First-principles data

zincblende indium(III) arsenide, Hf on the In site (Hf_In)
functional: r²SCAN+rVV10 with HSE06 band edges
remark: further charges may be stable
transition level above valence band (+1/0): 0.42 eV
transition level below conduction band (+1/0): 0.00 eV

Bi₂Sb₄Se₃Te₆ [#156], neutral Sb monovacancy (V_Sb) (site 2 of 4), 45-atom supercell
functional: r²SCAN+D3(BJ)
mean outward shift of the defect site's first shell of neighbours: 0.132 Å
largest shift of a host atom: 0.332 Å

NaMg₂AlSe₄ [#121], (100) facet, film thickness 15.7 Å
functional: DFT-r2SCAN
theoretical smallest direct gap: 2.212 eV

rocksalt scandium monophosphide
functional: HSE06 + SOC
undoped Seebeck coefficient with scattering by density of states (300 K): -2 μV/K
undoped Seebeck coefficient with scattering by density of states (600 K): -4 μV/K
undoped Seebeck coefficient with scattering by density of states (900 K): -6 μV/K